First-principles data

Ru4Pb3Si in R3 by DFT-PBE -> volume of the unit cell (hexagonal axes) 433.5 Å³, number of atoms in the cell 24
Rh3Ru5 in Im-3m by DFT-PBEsol -> volume of the conventional unit cell 221.1 Å³, number of formula units Z 2
ZrMoN2 in P-6m2 by r²SCAN+SOC -> cell volume (Z = 1) 43.79 Å³, volume per atom 10.95 Å³
Zn9Rh2Sr in I4_1/amd by DFT-r2SCAN -> unit cell volume (Z = 4) 768.0 Å³, volume per atom 16.00 Å³